Task: estimate the r2SCAN meta-GGA result for YMnNi (space group P21/m).
Answer: total magnetic moment 0.00 μB/formula unit

Q: What does r2SCAN+rVV10 give for Nb<sub>5</sub>Te<sub>8</sub> (space group P2/m)?
A: The total magnetic moment is 0.00 μB/formula unit.